{"compound": "CuTa4Se8", "space_group": "P6_3/mmc, hexagonal", "method": "r2SCAN", "absorptive part of the interband relative permittivity at 3 eV": 7.8, "absorptive part of the interband relative permittivity at 5 eV": 12}
{"compound": "SrIrAl9", "space_group": "P6_3/mmc, hexagonal", "method": "r2SCAN", "bulk modulus K [GPa]": 81}